Simulation summary

compound & symmetry & functional & remark & result \\
\hline
C$_4$H$_8$N$_{10}$O$_8$ & P$\bar{1}$ & rVV10 & - & conventional cell volume (Z = 1) 289.6 Å³; volume per atom 9.654 Å³ \\
Fe$_3$Pd$_8$ & C2/m & r2SCAN & - & conventional cell volume 315.5 Å³; number of atoms in the cell 22 \\
LiCu$_2$Sn & P6$_3$/mmc & PBE & - & unit cell volume 125.1 Å³; number of formula units Z 2 \\
alpha-germanium monoselenide & - & LDA & - & cell volume V (8 atoms) 174.1 Å³; volume per atom 21.76 Å³ \\
V$_2$Mo$_{13}$ & P$\bar{1}$ & r2SCAN & - & volume of the conventional unit cell 229.5 Å³; number of atoms in the cell 15 \\
Na$_2$CdSn$_3$O$_8$ & R$\bar{3}$m & HSE06 & - & unit cell volume (hexagonal axes, Z = 3) 577.9 Å³ \\
RbAgScCl$_6$ & C2 & r²SCAN+rVV10 & - & unit cell volume (Z = 2) 535.3 Å³ \\
cubic BaZrO3 & Pm-3m & RPBE & - & unit-cell volume 77.20 Å³; number of formula units Z 1; volume per atom 15.44 Å³ \\
InGa$_3$AlP$_5$ & Cm & r2SCAN & - & cell volume V (20 atoms) 426.5 Å³ \\
trigonal tellurium & - & r2SCAN & - & volume of the conventional unit cell 107.2 Å³; number of atoms in the cell 3 \\
aluminum oxide & R3m & SCAN & - & unit cell volume (hexagonal axes) 134.4 Å³; number of atoms in the cell 15 \\
Co4Ni3Cu5 & Pmm2 & EAM (force field) & - & cell volume (Z = 1) 137.2 Å³ \\
RbO$_3$Br & R3m & MACE-MPA-0 (machine-learned potential) & doubtful: it relaxed to a cell whose proportions differ from the given one's by over 8% & cell volume V (hexagonal axes) 307.0 Å³; number of atoms in the cell 15; volume per atom 20.47 Å³ \\
BaMg2Ag4Zn & R-3m & PBEsol & - & unit-cell volume (hexagonal axes, 24 atoms) 525.7 Å³ \\
SrCaSbI & P4/mmm & PET-MAD-S 1.6+D3(BJ) (machine-learned potential) & - & conventional cell volume (Z = 1) 140.5 Å³; volume per atom 35.13 Å³ \\
Tl$_2$Co$_4$O$_7$ & Imm2 & r²SCAN+U & - & unit cell volume 352.8 Å³; number of atoms in the cell 26 \\
Rb$_3$SnBiSb$_2$ & Cm & r²SCAN+rVV10 & - & volume of the unit cell 577.1 Å³; number of atoms in the cell 14 \\
PbZnSeTe & R3m & B3LYP+SOC & - & volume of the unit cell (hexagonal axes) 857.6 Å³; number of formula units Z 6; volume per atom 35.73 Å³ \\
NiAs-type nickel(II) telluride & - & PBEsol & - & volume of the unit cell (4 atoms) 70.78 Å³ \\
Y$_2$TiIr$_4$Ge$_3$ & P$\bar{4}$m2 & r2SCAN & - & unit cell volume (10 atoms) 178.5 Å³ \\
rubidium perchlorate & P2$_1$/m & r²SCAN+rVV10 & - & cell volume V (Z = 2) 192.7 Å³ \\
vanadium(V) oxide & I4/mmm & PET-OMAD-S (machine-learned potential) & - & volume of the conventional unit cell (14 atoms) 213.0 Å³; volume per atom 15.22 Å³ \\
aluminium oxychloride & Pmmn & PBE & - & volume of the unit cell (6 atoms) 103.5 Å³ \\
Ti$_5$S$_2$Se$_6$Te$_2$ & P3m1 & r²SCAN+rVV10 & - & unit cell volume 338.9 Å³; number of formula units Z 1 \\
YSc$_3$Al$_2$N$_6$ & Pmm2 & PBEsol & - & volume of the unit cell (12 atoms) 130.7 Å³; volume per atom 10.89 Å³ \\
PdNi7 & P-6m2 & EAM (force field) & - & cell volume V (8 atoms) 92.48 Å³ \\
GaS & I4/mmm & WC & - & unit cell volume (Z = 4) 140.2 Å³; volume per atom 17.53 Å³ \\
CrNbHfN$_3$ & Imm2 & PBEsol & - & cell volume (12 atoms) 122.9 Å³; volume per atom 10.24 Å³ \\
MgZnO2 & Pna21 & HSE06 & - & volume of the conventional unit cell (16 atoms) 189.9 Å³; volume per atom 11.87 Å³ \\
BaSn$_2$S$_3$ & P$\bar{3}$m1 & r2SCAN & - & volume of the conventional unit cell 165.1 Å³; number of atoms in the cell 6; volume per atom 27.51 Å³ \\
Pt$_2$Au & I4/mmm & optB88-vdW & - & conventional cell volume 98.80 Å³; number of atoms in the cell 6; volume per atom 16.47 Å³ \\
rhodium vanadate & Pmmn & r2SCAN & - & unit cell volume 122.4 Å³; number of formula units Z 2 \\